Simulation summary

Sc3BiS2 (Immm, orthorhombic) by PET-OMAD-S (machine-learned potential) -> wavenumber of the lowest-lying optical phonon at the Brillouin zone centre (negative if imaginary) 58.73 cm⁻¹
HgZn5S6 (P3m1, trigonal) by Stillinger-Weber (force field) -> wavenumber of the lowest-lying optical phonon at the Brillouin zone centre (negative if imaginary) 32.75 cm⁻¹
NbRuFe4 (F-43m) by DFT-PBEsol -> wavenumber of the lowest-lying optical phonon at the Brillouin zone centre (negative if imaginary) 145.2 cm⁻¹
Co2HfSi2 (I4/mmm), +2.4% shear strain between [100] and [001] by DFT-PBEsol -> wavenumber of the lowest-lying optical phonon at the Brillouin zone centre (negative if imaginary) 136.4 cm⁻¹
Sc3ZnC (Cmcm, orthorhombic) by MACE-MPA-0 (machine-learned potential) -> wavenumber of the lowest-lying optical phonon at the Brillouin zone centre (negative if imaginary) 87.04 cm⁻¹
ZrPt6Al (P4/mmm, tetragonal) by DFT-PBEsol -> wavenumber of the lowest-lying optical phonon at the Brillouin zone centre (negative if imaginary) 85.38 cm⁻¹
TiZrIn (P63/mmc, hexagonal) by PET-OMat-S (machine-learned potential) -> wavenumber of the lowest-lying optical phonon at the Brillouin zone centre (negative if imaginary) 59.93 cm⁻¹
Be4GeSn (R-3m, rhombohedral) by DFT-PBEsol -> wavenumber of the lowest-lying optical phonon at the Brillouin zone centre (negative if imaginary) -62.31 cm⁻¹
CuAlTe2 (R3m, rhombohedral) by MACE-MPA-0 (machine-learned potential) -> wavenumber of the lowest-lying optical phonon at the Brillouin zone centre (negative if imaginary) 40.32 cm⁻¹
LaZrCo2Sn2 (P-3m1), on the lattice of LaZrCo2Ge2 by MACE-MPA-0 (machine-learned potential) -> wavenumber of the lowest-lying optical phonon at the Brillouin zone centre (negative if imaginary) 121.4 cm⁻¹
Pu2O2S (P-3m1, trigonal), +2.4% uniaxial strain along [0001], other dimensions held by DFT-PBEsol -> wavenumber of the lowest-lying optical phonon at the Brillouin zone centre (negative if imaginary) 77.37 cm⁻¹
Na2PbGeSe4 (Cm), +0.75% biaxial strain in the (010) plane by SevenNet-l3i5 (machine-learned potential) -> wavenumber of the lowest-lying optical phonon at the Brillouin zone centre (negative if imaginary) 39.37 cm⁻¹
C22H18Cl2N2Pd (P-1, triclinic), at 4 GPa by rVV10 -> wavenumber of the lowest-lying optical phonon at the Brillouin zone centre (negative if imaginary) 67.86 cm⁻¹
LaCu2Ga3 (P6/mmm), -0.8% biaxial strain in the (10-10) plane by DFT-PBEsol -> wavenumber of the lowest-lying optical phonon at the Brillouin zone centre (negative if imaginary) 79.30 cm⁻¹
Ni3SnN (Pm-3m, cubic), +3% biaxial strain in the (111) plane by vdW-DF3-opt2 -> wavenumber of the lowest-lying optical phonon at the Brillouin zone centre (negative if imaginary) -75.06 cm⁻¹
high-pressure clinoenstatite (MgSiO3) by DFT (r2SCAN) -> wavenumber of the lowest-lying optical phonon at the Brillouin zone centre (negative if imaginary) 167.8 cm⁻¹
rocksalt HfC (Fm-3m, cubic), +1.5% uniaxial strain along [110] by DFT-PBEsol -> wavenumber of the lowest-lying optical phonon at the Brillouin zone centre (negative if imaginary) 429.1 cm⁻¹, electron-phonon coupling strength λ 0.189, mean free path of electrons at room temperature 21.90 nm
Bi2Ge2O7 (C2/m), at 12 GPa by DFT-PBEsol -> wavenumber of the lowest-lying optical phonon at the Brillouin zone centre (negative if imaginary) 50.66 cm⁻¹, average electronic part of the relative permittivity 5.509, n_avg (long-wavelength limit, mean over directions) 2.347
famatinite Cu3SbS4, +1.6% biaxial strain in the (100) plane by PET-MAD-S 1.6 (machine-learned potential) -> wavenumber of the lowest-lying optical phonon at the Brillouin zone centre (negative if imaginary) 74.13 cm⁻¹
PbTiF6 (Fm-3m, cubic) by DFT (r2SCAN) -> wavenumber of the lowest-lying optical phonon at the Brillouin zone centre (negative if imaginary) -26.25 cm⁻¹, average electronic part of the relative permittivity 2.381, n_avg (long-wavelength limit, mean over directions) 1.543, Δn (n_e − n_o) 0.000
PdCuSc2 (Fm-3m, cubic) by vdW-DF2 -> wavenumber of the lowest-lying optical phonon at the Brillouin zone centre (negative if imaginary) 77.11 cm⁻¹
Co6Zn3Si2Ge (Cmmm, orthorhombic), +2% biaxial strain in the (001) plane by hybrid DFT (HSE06) -> wavenumber of the lowest-lying optical phonon at the Brillouin zone centre (negative if imaginary) 131.5 cm⁻¹
BaMg2H6 (P4/mmm) by PBE0 -> wavenumber of the lowest-lying optical phonon at the Brillouin zone centre (negative if imaginary) 152.6 cm⁻¹
VWP2 (P-3m1, trigonal) by PET-OMat-S (machine-learned potential) -> wavenumber of the lowest-lying optical phonon at the Brillouin zone centre (negative if imaginary) 177.0 cm⁻¹